formula & symmetry & method & magnetic anisotropy constant [MJ/m³] & magnetic anisotropy energy [meV per magnetic atom] \\
\hline
La₁₂Co₆Au & Im3̄, #204 & r2SCAN + SOC & 0.095 & 0.051 \\